## tetragonal Zr2TiRh [P4/mmm]
AM05 results
formation energy: -0.4 eV/atom